CuHg2InTe4 [I-42m]
functional: r2SCAN meta-GGA
magnetic moment: 0.00 μB/formula unit

orthorhombic Ni5Au3 [Cmmm]
functional: r2SCAN meta-GGA
remark: another spin order may be lower
magnetic moment: 3.33 μB/formula unit

hexagonal Nb7Co6B2C6 [P6/m]
functional: DFT (PBE)
remark: another spin order may be lower
magnetic moment: 0.82 μB/formula unit

Li3Sc5S8 [R-3m]
functional: r2SCAN meta-GGA
magnetic moment: 0.00 μB/formula unit

monoclinic Pb2LuSbO6 [C2]
functional: r2SCAN+rVV10
magnetic moment: 0.00 μB/formula unit

hexagonal LiTaSi2N4 [P6_3/mmc]
functional: r2SCAN meta-GGA
magnetic moment: 0.00 μB/formula unit

beta-GaAlO3
functional: r2SCANh
magnetic moment: 0.00 μB/formula unit

monoclinic Na2ZnGeS4 [C2/c]
functional: r2SCAN meta-GGA
magnetic moment: 0.00 μB/formula unit

trigonal Bi7CdGe8Te20 [P3m1]
functional: r2SCAN+D4
magnetic moment: 0.00 μB/formula unit

triclinic AgCoF6 [P-1]
functional: r2SCAN+U
magnetic moment: 0.00 μB/formula unit

orthorhombic CaNi5P2 [Immm]
functional: r2SCAN meta-GGA
magnetic moment: 0.58 μB/formula unit

tetragonal Cu2NiCo [P4/mmm]
functional: HSE06 hybrid DFT
remark: another spin order may be lower
magnetic moment: 3.33 μB/formula unit

tetragonal Pd3Au3Zn2Al4 [P4/mmm]
functional: r2SCAN meta-GGA
magnetic moment: 0.00 μB/formula unit

tetragonal Zr4CoSi [P4/mcc]
functional: DFT (PBE)
magnetic moment: 0.00 μB/formula unit

orthorhombic SrCd2O3 [Cmcm]
functional: r2SCAN meta-GGA
magnetic moment: 0.00 μB/formula unit

KMnF4 [Cmc21]
functional: r2SCAN+U
magnetic moment: 0.00 μB/formula unit

EuNiAmSbO6 [F-43m]
functional: r2SCAN+U
magnetic moment: 11.0 μB/formula unit

orthorhombic ScGa2 [Cmmm]
functional: r2SCAN+rVV10
magnetic moment: 0.00 μB/formula unit

rhombohedral NiPd [R-3m]
functional: r2SCAN meta-GGA
magnetic moment: 1.15 μB/formula unit

CaMg2MoO6 [R3]
functional: r2SCAN meta-GGA
magnetic moment: 0.00 μB/formula unit

tetragonal SrGdVO4 [I4mm]
functional: r2SCAN meta-GGA
remark: the magnetic order is undecided
magnetic moment: 0.00 μB/formula unit

YCo2Si2 [I4/mmm]
functional: r2SCAN meta-GGA
magnetic moment: 0.00 μB/formula unit

Pb2Re2O7 pyrochlore
functional: r2SCAN meta-GGA
magnetic moment: 4.00 μB/formula unit

monoclinic InNiO2 [C2/m]
functional: HSE06 hybrid DFT
remark: another spin order may be lower
magnetic moment: 1.02 μB/formula unit

tetragonal Rb4(N3)3I [I4/mmm]
functional: r2SCAN+rVV10
magnetic moment: 0.00 μB/formula unit

VBr3 [P-1]
functional: HSE06 hybrid DFT
magnetic moment: 2.0 μB/formula unit

monoclinic La3Fe2Si4 [C2/m]
functional: r2SCAN meta-GGA
magnetic moment: 0.00 μB/formula unit

triclinic Mg2FeMoO6 [P1]
functional: r2SCAN+U
magnetic moment: 0.00 μB/formula unit

Ge3MoN4 [Pmc21]
functional: r2SCAN+rVV10
magnetic moment: 0.00 μB/formula unit

orthorhombic Sr5In [Cmmm]
functional: r2SCAN meta-GGA
magnetic moment: 0.00 μB/formula unit

MgAl2 [P-62m]
functional: r2SCAN meta-GGA
magnetic moment: 0.00 μB/formula unit

monoclinic Gd2Cr2C3 [C2/m]
functional: r2SCAN meta-GGA
magnetic moment: 0.00 μB/formula unit